Calculated properties

DFT-LDA run on Hf4Se4Te3S in P3m1 (remark: doubtful: it includes the strain energy of another functional's geometry) finished: energy of mixing from HfSeTe and HfSeS in the P3m1 structure = 5.687 meV/atom